{"formula": "Cs2KUSe4", "sg": "P2/m", "xc": "r²SCAN+rVV10", "⟨q_Bader⟩(Cs) [e]": 0.78, "⟨q_Bader⟩(K) [e]": 0.79, "⟨q_Bader⟩(U) [e]": 2.02, "⟨q_Bader⟩(Se) [e]": -1.09}